We ran PBEsol+DMFT at 600 K with a fixed double counting on Co1 Pd7 Se8 (P-4) (double counting: fixed, bands: pbesol, kelvin: 600) and found that its smaller of the magnetic-ion shares of the valence and conduction band edge states in DMFT, taken as 0 when no gap exists or a wide band sets it is 0.00 %.

We ran PBEsol+DMFT at 600 K with a fixed double counting on Ga3 Mg2 Ru1 (P6_3/mmc) and found that its smaller of the magnetic-ion shares of the valence and conduction band edge states in DMFT, taken as 0 when no gap exists or a wide band sets it is 0.00 %.

When Ni6 Ta1 W1 (Pmm2) is calculated with PBEsol+DMFT at 600 K with a fixed double counting, the smaller of the magnetic-ion shares of the valence and conduction band edge states in DMFT, taken as 0 when no gap exists or a wide band sets it is 0.00 %.

We ran PBEsol+DMFT at 600 K on O3 Si1 V1 (C2/c) (double counting: following, bands: pbesol, kelvin: 600) and found that its smaller of the magnetic-ion shares of the valence and conduction band edge states in DMFT, taken as 0 when no gap exists or a wide band sets it is 0.00 %.

When Al1 Fe1 V2 (F-43m) (j: 0.45, double counting: fixed, bands: r2scan, kelvin: 600) is calculated with r²SCAN+DMFT at 600 K with J = 0.45 eV and a fixed double counting, the smaller of the magnetic-ion shares of the valence and conduction band edge states in DMFT, taken as 0 when no gap exists or a wide band sets it is 0.00 %.

When As1 B1 Ge3 Mn6 Nb6 Si1 (P3) (double counting: fixed, bands: r2scan, kelvin: 600) is calculated with r²SCAN+DMFT at 600 K with a fixed double counting, the smaller of the magnetic-ion shares of the valence and conduction band edge states in DMFT, taken as 0 when no gap exists or a wide band sets it is 0.00 %.